Simulation summary

| Compound | Space group | Functional | Result |
|---|---|---|---|
| aluminum arsenite | R-3 | r2SCAN+D4 | unit-cell volume (hexagonal axes, 30 atoms) 371.4 Å³; volume per atom 12.38 Å³ |
| Ti₂BP | P6₃/mmc | DFT-LDA | unit-cell volume 102.4 Å³; number of formula units Z 2 |
| SrIrRhSe6 | P312 | MACE-MPA-0 (machine-learned potential) | unit cell volume 216.6 Å³; number of atoms in the cell 9; volume per atom 24.06 Å³ |
| Ti₃SrBa₂O₉ | Cmmm | r²SCAN | unit cell volume 375.4 Å³; number of atoms in the cell 30 |
| Ru₄TiZr₃ | Pmmm | r²SCAN | conventional cell volume 133.0 Å³; number of formula units Z 1 |
| InSc₂YAs | P4/mmm | mBEEF | volume of the conventional unit cell 134.6 Å³; number of formula units Z 1 |
| CuLuBaSe₃ | Cmcm | r²SCAN | cell volume (Z = 4) 604.8 Å³ |
| Ga₇PdBa₂ | P-4m2 | r²SCAN | cell volume V (Z = 1) 220.6 Å³; volume per atom 22.06 Å³ |
| WCo3Si4 | R3 | r²SCAN | cell volume V (hexagonal axes, 24 atoms) 283.8 Å³ |
| Mo₂W₅ | C2/m | MACE-MPA-0 (machine-learned potential) | conventional cell volume (Z = 2) 222.9 Å³ |
| Heusler Fe₂MnSi | - | DFT-LDA | volume of the conventional unit cell 164.4 Å³; number of atoms in the cell 16 |
| cubic perovskite yttrium orthoaluminate | Pm-3m | optB86b-vdW | volume of the conventional unit cell (Z = 1) 50.30 Å³ |